DFT results

Calculations on In2PSb [I-42d] with GAM yield a bulk modulus B_0 of 41 GPa.
Calculations on RuRh5Al6 [Immm] with r2SCAN meta-GGA yield a bulk modulus B_0 of 217 GPa.
Calculations on BaMgGeTe4 [I-4] with r²SCAN+rVV10 yield a bulk modulus B_0 of 23 GPa.
Calculations on Mg6GaGe2 [Immm] with r2SCAN meta-GGA yield a bulk modulus B_0 of 52 GPa.
With r2SCAN meta-GGA, we obtain for GaTiTaO6 [P42nm] a bulk modulus B_0 of 236 GPa.
With r2SCAN meta-GGA, we obtain for Ca2Rh4GaSn3 [P-4m2] a bulk modulus B_0 of 107 GPa.
Calculations on BaSrCaS3 [C2/m] with HISS yield a bulk modulus B_0 of 53 GPa.
Calculations on HfRh2P2 [P-3m1] with r2SCAN meta-GGA yield a bulk modulus B_0 of 192 GPa.
Calculations on La2MgZnTe5 [Cmc21] with r²SCAN+rVV10 yield a bulk modulus B_0 of 53 GPa.
Calculations on LiAgMoO4 [I-4] with MACE-MPA-0 (machine-learned potential) yield a bulk modulus B_0 of 32 GPa.
With r2SCAN meta-GGA, we obtain for Na2PdSe2 [Cmc21] a bulk modulus B_0 of 36 GPa.
Calculations on InScGe2O7 [C2] with MACE-MPA-0+D3(BJ) (machine-learned potential) (remark: doubtful: the cell is unstable against strain in DFT) yield a bulk modulus B_0 of 138 GPa.
With MACE-MPA-0 (machine-learned potential), we obtain for CaLaRhCu [Amm2] a bulk modulus B_0 of 50 GPa.
Calculations on alpha-Ba2ZrF8 with r2SCAN meta-GGA yield a bulk modulus B_0 of 56 GPa.
With DFT (PBEsol), we obtain for Hf4FeNi [P4/mmm] a bulk modulus B_0 of 146 GPa.
With MACE-MPA-0 (machine-learned potential), we obtain for LaCoAs [I41md] a bulk modulus B_0 of 89 GPa.
Calculations on Hf2GaC [R-3m] with r2SCAN meta-GGA yield a bulk modulus B_0 of 147 GPa.
Calculations on Ba4Sr2Pd [C2/m] with r2SCAN meta-GGA yield a bulk modulus B_0 of 11 GPa.
Calculations on Hg3Zn3S4Te2 [Cm] with DFT (PBEsol) yield a bulk modulus B_0 of 57 GPa.
With r2SCAN meta-GGA, we obtain for Ti4Au4C3 [R-3m] a bulk modulus B_0 of 174 GPa.
With DFT (PBEsol), we obtain for Hf4NiAl [I422] a bulk modulus B_0 of 128 GPa.
With PET-OMat-S (machine-learned potential), we obtain for RhNi3 [I4/mmm] a bulk modulus B_0 of 200 GPa.
With PET-MAD-S 1.6 (machine-learned potential), we obtain for Ti4Te5S [C2/m] a bulk modulus B_0 of 49 GPa.
With DFT (PBEsol), we obtain for Li2InGaS3Se [P1] a bulk modulus B_0 of 41 GPa.
With r2SCAN meta-GGA, we obtain for Cu3Ga [Pmmn] a bulk modulus B_0 of 150 GPa.
With r2SCAN meta-GGA, we obtain for La12Fe6Sn [Im-3] a bulk modulus B_0 of 37 GPa.
Calculations on La2FeSn4 [Amm2] with r2SCAN meta-GGA yield a bulk modulus B_0 of 59 GPa.
With r2SCAN meta-GGA, we obtain for Sc4P3Te [P63/mmc] a bulk modulus B_0 of 93 GPa.
With r2SCAN meta-GGA, we obtain for SrCa3Ru4O12 [Pm] a bulk modulus B_0 of 193 GPa.
Calculations on Ba4MgAg3 [Pmm2] with r2SCAN meta-GGA yield a bulk modulus B_0 of 20 GPa.
With r2SCAN meta-GGA, we obtain for BaPdGa [P213] a bulk modulus B_0 of 49 GPa.
With r2SCAN meta-GGA, we obtain for AgAl3(BO3)4 [R32] a bulk modulus B_0 of 179 GPa.